Simulation summary

Ra2LuAsO6 (space group Fm-3m)
functional: HSE06
calculated E_gap: 4.49 eV

ordered Ta0.5Nb0.5S2 (space group P-3m1), +2% biaxial strain parallel to (0001)
functional: HSE12s
calculated E_gap: 0.00 eV

C22H36N4O12 (space group P-1)
functional: HSE06
calculated E_gap: 4.24 eV

W2FeMgN4 (space group P21/m)
functional: HSE06
calculated E_gap: 0.36 eV

CuCl3 (space group C2/m), -1.2% [001] uniaxial strain
functional: r2SCAN+D3(BJ)
calculated E_gap: 0.81 eV

C16H16BrNO (space group P21)
functional: r2SCAN+rVV10
calculated E_gap: 3.63 eV

MnSr3AsF5 (space group P63mc)
functional: HSE06
calculated E_gap: 2.27 eV

LiGdCuTe4 (space group P4/nmm)
functional: HSE06
calculated E_gap: 0.00 eV

Al2Pd4Mg3 (space group P-3m1)
functional: r²SCAN
calculated E_gap: 0.00 eV

K2SbBr5 (space group C2)
functional: PBEsol
calculated E_gap: 1.52 eV

U2La2Se9 (space group Pmma)
functional: HSE06
calculated E_gap: 0.00 eV

ZnHg3SeTe3 (space group R3m)
functional: PBE0
calculated E_gap: 0.58 eV